{"compound": "ScGe", "space_group": "Cmcm", "system": "Ge and Sc on each other's sites, charge: 0", "method": "r²SCAN", "antisite pair formation energy (nearby sites) [eV]": 4.69}
{"compound": "Hf₄C₂N", "space_group": "C2/m", "method": "r²SCAN", "Re(ε) at 633 nm": 2.3, "optical dielectric constant (imaginary part, 633 nm)": 12}
{"compound": "LaYAgCu", "system": "(110) film, thickness ~8 Å, Zn replacing the outermost Ag atoms", "method": "r²SCAN", "E_vac − E_F [eV]": 3.2}
{"compound": "NiZnP₂", "space_group": "P-3m1", "method": "r²SCAN", "net magnetization [μB/atom]": 0.0}
{"compound": "NpO₂(IO₃)", "space_group": "Pna2₁", "method": "r2SCAN and HSE06", "maximum effective transverse piezoelectric stress constant of a clamped thin film [C m⁻²]": 0.44, "largest energy harvesting figure of merit e_31,f²/ε [GPa]": 2.4}
{"compound": "Ti₄TaFe₅", "space_group": "P4/mmm", "method": "r²SCAN", "electronic density of states N(E_F) with SO coupling [per eV per atom]": 0.41, "cohesion energy calculated with SO coupling [eV atom⁻¹]": 5.09}
{"compound": "FrCeS₂", "space_group": "P6₃/mmc", "method": "r2SCAN+rVV10", "volume magnetization μ_0M [T]": 0.090}
{"compound": "CaZnO2", "space_group": "Cmcm", "method": "PBEsol", "volume per atom [Å³ per atom]": 12}